DFT results

Ti5Si3 (P63/mcm) was studied in SCAN, where its spin moment of titanium equals 0.00 Bohr magnetons.